Calculated properties

| crystal | space group | theory | result |
|---|---|---|---|
| MnRh2O4 | Fd-3m | r²SCAN+U | unit cell volume (56 atoms) 643.4 Å³ |
| ordered Mg<sub>0.75</sub>Cd<sub>0.25</sub>Te | #215 | DFT (PBEsol) | unit cell volume 268.7 Å³; number of atoms in the cell 8 |
| B1 lanthanum nitride | - | MACE-MPA-0 (machine-learned potential) | unit cell volume (Z = 4) 149.0 Å³; volume per atom 18.62 Å³ |
| Sb<sub>2</sub>AsS<sub>2</sub> | #12 | HSE06+D3 | unit cell volume 481.0 Å³; number of atoms in the cell 20; volume per atom 24.05 Å³ |
| WSTe | #156 | DFT-LDA | unit cell volume 121.8 Å³; number of formula units Z 2; volume per atom 20.29 Å³ |
| CuGaSe<sub>2</sub> (copper gallium diselenide) | #72 | HSE06+D3 | unit cell volume 352.9 Å³; number of formula units Z 4; volume per atom 22.06 Å³ |
| Pb2GeO4 | Pnma | r2SCAN meta-GGA | unit cell volume 457.9 Å³; number of atoms in the cell 28 |
| In<sub>3</sub>AlCu<sub>2</sub>Ag | #38 | DFT (PBEsol) | unit cell volume (Z = 4) 508.5 Å³ |
| Na<sub>2</sub>S (sodium sulfide) | #136 | OFR2 | unit cell volume 162.7 Å³; number of formula units Z 2 |
| In<sub>4</sub>PtSr | #63 | r2SCAN meta-GGA | unit cell volume (Z = 4) 590.9 Å³ |
| KCs<sub>2</sub>OBr | #123 | r²SCAN+D4 | unit cell volume (5 atoms) 175.9 Å³ |
| FeCoSe<sub>3</sub> | #29 | r²SCAN+rVV10 | unit cell volume 1515 Å³; number of atoms in the cell 80 |
| Al<sub>3</sub>O<sub>2</sub> | #164 | r2SCAN meta-GGA | unit cell volume (Z = 1) 57.10 Å³; volume per atom 11.42 Å³ |
| Tl<sub>2</sub>RbSbF<sub>6</sub> | #225 | r²SCAN+rVV10 | unit cell volume 853.6 Å³; number of atoms in the cell 40 |
| Hg<sub>2</sub>GeO<sub>4</sub> | #70 | r²SCAN+rVV10 | unit cell volume (56 atoms) 802.5 Å³ |
| Bi<sub>3</sub>Al<sub>3</sub>InAs | #160 | r2SCAN meta-GGA | unit cell volume (hexagonal axes) 745.7 Å³; number of atoms in the cell 24 |